DFT results

crystal; symmetry; case; method; remark; result
trirutile Bi2MgO6; -; -; r2SCAN meta-GGA; -; "density 7.81 g/cm³; energy above competing phases 10 meV/atom; cohesive energy 3.98 eV/atom"
FeVOF6; P21; -; r2SCAN+rVV10; -; "density 3.23 g/cm³; cohesive energy 4.76 eV/atom"
β-HGaO2; -; -; GGA-PBE; -; mean electron effective mass 0.29 electron masses
trigonal Cs2LiRhBr6; P-3m1, No. 164; -; r2SCAN+rVV10; -; "density 4.70 g/cm³; energy above competing phases -19 meV/atom; cohesive energy 3.24 eV/atom"
ZnTe–ZnSe alloy (11% ZnSe) doped with P to 10^17.87 cm⁻³ and grown at 1000 °C at anion share 0.27; -; -; VASP (PBEsol); -; "log10 of the holes per cm³ 18.37; acceptor level 0.0515 eV; log10 of the solubility per cm³ 20.22; supersaturation -1.01 eV"
tetragonal Sm2MgN4S; P4/nmm, No. 129; -; r2SCAN+rVV10; 4f levels left out; calculated least direct gap 0.33 eV
BaNiC2; Amm2; -; r2SCAN meta-GGA; -; calculated band gap 0.42 eV
cubic HgF2; -; at 1.5 GPa; GGA-PBEsol; -; lowest optical phonon at the zone centre (negative if imaginary) 202.3 cm⁻¹
cubic K2PdBr6; -; temperature: 300, doping: 20; r2SCAN meta-GGA; -; "conductivity mass with 10²⁰ electrons per cm³ at 300 K 0.45 mₑ; complexity factor with 10²⁰ electrons per cm³ at 300 K 2.6; peak power factor with electrons at 300 K for 10 fs along the best axis 7.4 μW/(cm K²); conductivity mass with 10²⁰ holes per cm³ at 300 K 1.27 mₑ; complexity factor with 10²⁰ holes per cm³ at 300 K 7.2; peak power factor with holes at 300 K for 10 fs along the best axis 29.9 μW/(cm K²)"
tetragonal Cs3Ca3H2Cl7; P4/mmm, No. 123; -; G0W0 with the Bethe-Salpeter equation (from r2SCAN); -; "calculated optical gap by G0W0 and the Bethe-Salpeter equation 5.88 eV; energy of the lowest direct exciton by G0W0 and the Bethe-Salpeter equation 5.89 eV; calculated binding energy of the exciton that the optical gap counts 1.33 eV"
tetragonal ordered GaP0.75As0.25; P-4m2, No. 115; -; GW (G0W0 from PBE); -; calculated smallest direct gap 2.124 eV
orthorhombic ScPtSi; Pnma, No. 62; -; r2SCAN, from the Fermi surface; -; mean plasma frequency 3.87 eV
Na4Bi2HgO8; P2/m; -; r2SCAN meta-GGA; -; "density 6.25 g/cm³; cohesive energy 3.39 eV/atom"
CaHgSn6; Fm-3m; -; r2SCAN meta-GGA; -; formation energy -0.04 eV per atom
cubic La2Pt6H; Fm-3m, No. 225; no spin; r2SCAN meta-GGA; -; "density 15.81 g/cm³; cohesive energy 5.69 eV/atom; states at Fermi level 0.156 per eV per atom"
trigonal K3NiPd2F9; P-3m1, No. 164; -; r2SCAN+U; -; density 4.25 g/cm³